Sr2GaSn3 in Pmm2, #25; r2SCAN; DOS at the Fermi level (SOC included) 0.37 per eV per atom
TaAsO5 in P4/nmm, #129, uniaxially strained by -1.2% along [110]; r2SCAN (remark: without LO-TO splitting); highest phonon wavenumber at q = 0 (without LO–TO splitting) 1024 1/cm
MgSi2P2Cl2 in R3m, (0001) surface; r2SCAN+rVV10; E_surf 0.11 J m-2
Rh2ZnSn4 in R-3m, #166; r2SCAN; shear modulus of elasticity 31.9 GPa; elastic modulus 85.7 GPa; Poisson's ratio σ 0.34; calculated density 8.50 g/cm³; B 90.5 GPa; universal elastic anisotropy index 0.57
Ni4Au5 in I4/mmm, #139; PBEsol; average volume per atom 14.1 Å³ per atom
Tl6PbI8 in R-3, #148; r2SCAN+rVV10; calculated density 6.49 g/cm³; E_compound − E_competing phases 28 meV per atom; E_coh 2.60 eV/atom
MgCo4O8 in R3m, #160; r2SCAN+U; ΔH_f -1.30 eV/atom
CrTeI in Pmmn, #59; r2SCAN+rVV10; chromium 3d density of states at the Fermi energy per eV per chromium atom 0.25; tellurium 5s density of states at the Fermi energy per eV per tellurium atom 0.029; tellurium 5p density of states at the Fermi energy per eV per tellurium atom 0.11; iodine 5p density of states at the Fermi energy per eV per iodine atom 0.058
K3InC12O12F18 in P-3, #147; r2SCAN; C15 4.3 GPa
NaIn2CrCl6 in P21/c; HSE06; max. abs. magnetic moment per Cr atom (within atomic spheres) 2.74 μ_B
KCNSe in P21/c, (010) surface, 3.7 Å film; r2SCAN+D3(BJ)-ATM; calculated minimum direct band gap 4.290 eV
Y6MnSi2S14 (10-10) surface in P3, #143, terminated by S over S and Y; r2SCAN; mean specific surface energy 0.68 J m-2; tensile surface stress averaged over both faces and all in-plane directions 1.3 N/m
IrSi2 in Pbca, #61; HSE06; calculated energy band gap 0.00 eV
ErBiI6 in C2, #5; r2SCAN+rVV10; m_h* normal to the bc plane 1.1 m_e; hole effective mass along c 1.7 m_e; effective hole mass parallel to b 2.1 m_e
MnCrI4 in C2/m, #12; r2SCAN+U+rVV10; spin splitting between the valence band edges 1.09 eV; energy of the other spin channel's band edge above the conduction band minimum 1.63 eV
KNa2MnBr6 in P1; r2SCAN+U+rVV10; μ_Mn 4.04 μ_B
Rb4Ba2SnP4 in Cc, #9; r2SCAN+rVV10; effective mass of holes at 24° to the c-axis 1.8 m_e; effective hole mass parallel to b 1.8 m_e; hole mass along an axis tilted 10° from [101] 2.7 m_e
MgTi2O4 in I41/a, #88, neutral missing oxygen atom, under oxygen-rich conditions; r2SCAN+U; defect formation energy 6.49 eV
NaLi5Ba3Fe3Al3As8P in Pmmn, #59; r2SCAN; ΔH_f -0.82 eV/atom
AgHg2AlTe4 in I-42m, #121, temperature: 300; PBEsol; c-axis lattice thermal conductivity at room temperature (BTE, PBEsol) 0.93 W m-1 K-1
RaSrCu4O8 in Pmmm, #47; r2SCAN; maximum directional lattice thermal conductivity at room temperature from the Boltzmann transport equation with r2SCAN 21.46 W m-1 K-1
AgTe2 in P63/mmc, #194; r2SCAN+rVV10; average net Bader charge per Ag atom 0.17 e; average net Bader charge per Te atom -0.08 e
Na2CdGeO4 in I-42m, #121; HSE06; calculated lowest direct bandgap 3.88 eV
Nb6NiGa in Pm-3; SevenNet-0 (machine-learned potential); VRH shear modulus G 41.75 GPa; Hill-averaged Young's modulus 115.5 GPa; stiffness matrix element C11 231.6 GPa; stiffness matrix element C12 132.4 GPa; stiffness matrix element C44 37.22 GPa; ν (Hill average) 0.384
PrP3O9 in C2221; r2SCAN (remark: signs depend on the cell's orientation); d14 coefficient for second-harmonic generation 0.40 pm/V
Bi2CoO6 in P321, #150; r2SCAN; ratio of the second-largest to the largest principal plasma energy 1; solar absorptance of a flat surface 70 %; light transmittance τ_v of a layer of thickness 10 nm under daylight illumination 55 %; plasmonic FOM (−Re ε/Im ε) at 633 nm 0.00; optical reflectivity at a wavelength of 633 nm 32 %; difference in reflectivity between polarization directions at a wavelength of 633 nm 8 points
AlRuO4 in P21/c, #14; r2SCAN; maximum local spin magnetic moment μ_spin within a sphere 1.41 μ_B; energy of the lowest competing magnetic order relative to the lowest altermagnetic order -7.0 meV per magnetic atom
Sc2MgO in R-3m, #166; r2SCAN+rVV10; ΔH_f -1.61 eV/atom
NbVFe in Imma, #74; r2SCAN; V NQCC (absolute value) 1.30 MHz; position of the highest-frequency peak in the vanadium NQR spectrum 0.278 MHz; electric field gradient (EFG) V_zz at iron nuclei 0.69 ×10²¹ V/m²; asymmetry parameter of the electric field gradient at Fe 0.19
Ti2MnCoPt2Al2 in P-4m2; r2SCAN; shear modulus of elasticity 102 GPa; elastic modulus 262 GPa; Poisson's ratio σ 0.28; calculated density 9.84 g/cm³; B 195 GPa; universal elastic anisotropy index 0.35
ZnAl4Sb4S in R3m, #160; PBEsol; calculated minimum direct band gap 0.307 eV
film of F-43m CuCl(110) on Pm-3m Ca3SnO(110); r2SCAN+rVV10; work of interfacial separation 1.72 J m-2; closest atomic contact across the interface 2.49 Å; interface dipole 1.54 eV